We ran DFT (r2SCAN) on AgIn2SbTe2 (space group Cmc2_1, #36) and found that its conventional cell volume is 837.4 Å³, its number of formula units Z is 4 and its volume per atom is 34.89 Å³.
When MgCu2SiSe4 (space group I-42m, #121) is calculated with DFT (PBEsol), the volume of the conventional unit cell (Z = 2) is 346.0 Å³.
We ran SevenNet-0 (machine-learned potential) on the indium gold oxide InAuO (space group P4/mmm, #123) (remark: doubtful: it relaxed to a cell whose proportions differ from the given one's by over 8%) and found that its unit-cell volume is 52.89 Å³ and its number of formula units Z is 1.
When LiNbO3-type ZnGeO3 is calculated with DFT (PBEsol), the unit cell volume (hexagonal axes) is 287.4 Å³, the number of formula units Z is 6 and the volume per atom is 9.581 Å³.
We ran PET-MAD-S 1.6 (machine-learned potential) on Cs3KRb2Au3F3 (space group Cm, #8) and found that its conventional cell volume (Z = 2) is 758.1 Å³.
When GeSi3 (space group I-42d, #122) is calculated with DFT (r2SCAN), the conventional cell volume is 331.0 Å³ and the number of formula units Z is 4.
When MgAlInGeO6 (space group R3) is calculated with MACE-MPA-0 (machine-learned potential), the volume of the unit cell (hexagonal axes, Z = 3) is 313.7 Å³ and the volume per atom is 10.46 Å³.
We ran r²SCAN+U on the niobium tungsten oxide NbWO5 (space group C2/c, #15) and found that its cell volume is 343.0 Å³, its number of formula units Z is 4 and its volume per atom is 12.25 Å³.
When the niobium ruthenium boride NbRu3B (space group Pm-3m, #221) is calculated with rev-vdW-DF2, the unit cell volume (5 atoms) is 66.83 Å³.
When the rubidium gold hydride Rb2AuH5 (space group I4mm, #107) is calculated with PET-MAD-S 1.6+D3(BJ) (machine-learned potential), the volume of the conventional unit cell is 294.5 Å³ and the number of atoms in the cell is 16.
We ran DFT (r2SCAN) on the hafnium tantalum tungsten carbide HfTa2WC3 (space group R3m, #160) and found that its cell volume (hexagonal axes, 21 atoms) is 260.5 Å³.
We ran DFT (r2SCAN) on hexagonal Co3N and found that its unit cell volume (Z = 2) is 77.36 Å³ and its volume per atom is 9.670 Å³.
We ran MACE-MPA-0 (machine-learned potential) on intermetallic Au3ZnAl2 (space group P4/mmm, #123) and found that its unit cell volume (6 atoms) is 98.18 Å³.
When luzonite Ga3AlAs4 (space group P-43m, #215) is calculated with PET-MAD-S 1.6 (machine-learned potential), the unit-cell volume is 182.7 Å³ and the number of atoms in the cell is 8.
When ThOI2 (space group Cm, #8) is calculated with HSE06+D3(BJ), the unit cell volume (8 atoms) is 218.7 Å³.
When intermetallic SrIrIn6 (space group P4/mmm, #123) is calculated with DFT (r2SCAN), the cell volume is 205.1 Å³, the number of formula units Z is 1 and the volume per atom is 25.64 Å³.
We ran PET-OMat-S (machine-learned potential) on CoAs2O6 (space group P-31m) (remark: not the ground state) and found that its cell volume is 93.61 Å³ and its number of atoms in the cell is 9.
When ReSnSe4 (space group P-6m2) is calculated with DFT (LDA), the conventional cell volume (Z = 1) is 131.7 Å³.
We ran DFT (r2SCAN) on intermetallic CaAg3Ga2 (space group Cmmm, #65) and found that its volume of the unit cell is 233.8 Å³ and its number of atoms in the cell is 12.
When BaGaSiF (space group P4/nmm, #129) is calculated with DFT (r2SCAN), the cell volume V (8 atoms) is 173.8 Å³.
We ran MEAM (force field) on intermetallic PdNi5 (space group C2/m, #12) and found that its conventional cell volume is 140.4 Å³ and its number of formula units Z is 2.
We ran PBEsol, at 300 K with vibrations, on the crystal relaxed again in that on Rh and found that its unit cell volume (4 atoms) is 54.44 Å³.
When intermetallic Ag3Au (space group P-3m1, #164) is calculated with EAM (force field), the unit-cell volume is 67.95 Å³, the number of formula units Z is 1 and the volume per atom is 16.99 Å³.
When intermetallic VRh5 (space group Cmmm, #65) is calculated with SevenNet-l3i5 (machine-learned potential), the cell volume V (Z = 2) is 169.2 Å³.